Calculated properties

According to GGA-PBE, ZrSiSb in P4/nmm has a shear modulus of 82 GPa and a Young's modulus of 195 GPa.
According to r²SCAN+rVV10, Rb2Bi2(SeO3)3F2 in Cm has a shear modulus of 21 GPa and a Young's modulus of 55 GPa.
At the r²SCAN level, Zn<sub>2</sub>InGaO<sub>5</sub> in P6<sub>3</sub>/mmc shows a shear modulus of 55 GPa and a Young's modulus of 150 GPa.
According to r²SCAN, LiHfCo<sub>2</sub>H<sub>6</sub> in Fm-3m has a shear modulus of 65 GPa and a Young's modulus of 171 GPa.
According to r²SCAN+rVV10, Rb<sub>2</sub>LiVO<sub>4</sub> in Cmc2<sub>1</sub> has a shear modulus of 10 GPa and a Young's modulus of 27 GPa.
According to r²SCAN, michenerite (BiPdTe) has a shear modulus of 30 GPa and a Young's modulus of 81 GPa.
According to r²SCAN, GdIr2Be2 in I4/mmm has a shear modulus of 63.1 GPa and a Young's modulus of 160 GPa.
At the r²SCAN level, Li<sub>2</sub>PtIrTe<sub>4</sub> in P-3m1 shows a shear modulus of 17 GPa and a Young's modulus of 45 GPa.
At the r²SCAN+rVV10 level, Tm<sub>2</sub>TeO<sub>6</sub> in R-3 (non-spin-polarized) shows a shear modulus of 30.6 GPa and a Young's modulus of 61.4 GPa.
According to r²SCAN+rVV10, monoclinic copper nickel titanium selenide Cu4NiTiSe4 in No. 5 has a shear modulus of 28.6 GPa and a Young's modulus of 76.8 GPa.
According to GGA-PBE, orthorhombic nickel copper boride Ni4CuB4 in No. 71 has a shear modulus of 94 GPa and a Young's modulus of 247 GPa.
According to r²SCAN, Ce<sub>2</sub>ThN in P4/nmm has a shear modulus of 45.9 GPa and a Young's modulus of 112 GPa.